Simulation summary

crystal & symmetry & theory & remark & result \\
\hline
cubic perovskite H₃MgRb & - & LDA & - & unit cell volume 64.40 Å³; number of formula units Z 1; volume per atom 12.88 Å³ \\
CHgN₂ & C2/m & HSE06 & - & unit cell volume (8 atoms) 113.7 Å³; volume per atom 14.21 Å³ \\
F₂FeNaO & P6₃/mmc & r²SCAN+U & - & unit cell volume 121.3 Å³; number of formula units Z 2; volume per atom 12.13 Å³ \\
Co₄Pd & I4/m & PBEsol & - & unit cell volume 113.2 Å³; number of formula units Z 2 \\
MoRh2Zn & Pmmm & HSE06 & - & unit cell volume 55.84 Å³; number of atoms in the cell 4 \\
CaO₄Ti₂ & Cmcm & GFN1-xTB (tight binding) & - & unit cell volume 209.6 Å³; number of formula units Z 4 \\
C20H24N2O6S2 & P-1 & r²SCAN+rVV10 & - & unit cell volume (Z = 1) 487.1 Å³; volume per atom 9.020 Å³ \\
Rb3CuCoO5 & P1 & r2SCAN & - & unit cell volume (Z = 2) 398.0 Å³ \\
HfTe & P4/nmm & r2SCAN & - & unit cell volume (4 atoms) 103.2 Å³ \\
CdHgS₂ & Cm & PET-OMAD-S (machine-learned potential) & - & unit cell volume 600.6 Å³; number of atoms in the cell 24 \\
FeSi-type RuSi & - & PET-MAD-S 1.6+D3(BJ) (machine-learned potential) & - & unit cell volume 102.8 Å³; number of atoms in the cell 8 \\
Ba₃HfO₉TiZr & P3m1 & PET-OMat-S+D3(BJ) (machine-learned potential) & - & unit cell volume 211.4 Å³; number of atoms in the cell 15 \\
HfTiAu2 & P4mm & optB88-vdW & - & unit cell volume 73.12 Å³; number of formula units Z 1; volume per atom 18.28 Å³ \\
Bi₂InS₃Sc₆ & C2/m & vdW-DF3-opt2 & - & unit cell volume 506.8 Å³; number of atoms in the cell 24 \\
F₈Lu₂Pb & C2/m & r2SCAN & - & unit cell volume 284.7 Å³; number of atoms in the cell 22; volume per atom 12.94 Å³ \\
Ir2CuZn5 & I4/mmm & SG4 & - & unit cell volume 211.0 Å³; number of atoms in the cell 16 \\
Ge₄NiV₅ & Pm & PBEsol & - & unit cell volume 147.7 Å³; number of formula units Z 1 \\
As₂EuNiV & I4̄m2 & r2SCAN & - & unit cell volume (10 atoms) 188.7 Å³ \\
MnNi2 & P4/mmm & r2SCAN & - & unit cell volume 136.7 Å³; number of atoms in the cell 12 \\
ScZr2C3 & I4/mmm & CHGNet 0.3.0 (machine-learned potential) & - & unit cell volume 156.9 Å³; number of atoms in the cell 12; volume per atom 13.08 Å³ \\
LaN & P4/nmm & vdW-DF-cx & - & unit cell volume (Z = 2) 72.72 Å³; volume per atom 18.18 Å³ \\
Mn₂NaO₆Y & Pmn2₁ & PBE+U & - & unit cell volume 212.2 Å³; number of atoms in the cell 20; volume per atom 10.61 Å³ \\
N₈Nb₇Zr & Cmmm & PET-OMAD-S (machine-learned potential) & - & unit cell volume 340.5 Å³; number of formula units Z 2 \\
Fe6GaSb3 & R3m & r2SCAN & - & unit cell volume (hexagonal axes) 482.4 Å³; number of atoms in the cell 30 \\
Hf2GeO6 & P-1 & PBE & - & unit cell volume 204.5 Å³; number of formula units Z 2 \\
Ba₂₄MgO₃₆Sr₁₁ & Pm & r²SCAN0 & - & unit cell volume 1411 Å³; number of atoms in the cell 72; volume per atom 19.60 Å³ \\
Cd₃Hg₂S₅ & Imm2 & HSE06 & - & unit cell volume 515.2 Å³; number of atoms in the cell 20; volume per atom 25.76 Å³ \\
Al₂MoW & Cmmm & PBEsol & - & unit cell volume 120.5 Å³; number of atoms in the cell 8; volume per atom 15.06 Å³ \\
Sr2Zn2SbAs3 & Imm2 & r²SCAN+rVV10 & - & unit cell volume 380.2 Å³; number of atoms in the cell 16; volume per atom 23.76 Å³ \\
C₁₀H₇F₂N₃O & P1̄ & r²SCAN+D3(BJ) & - & unit cell volume (46 atoms) 456.0 Å³ \\
AlLuO₃ & P6₃/mmc & PET-OMAD-S (machine-learned potential) & doubtful: it relaxed to a cell whose proportions differ from the given one's by over 8% & unit cell volume 112.8 Å³; number of atoms in the cell 10; volume per atom 11.28 Å³ \\
CuGeNS & P6₃mc & r2SCAN & - & unit cell volume (8 atoms) 162.0 Å³; volume per atom 20.25 Å³ \\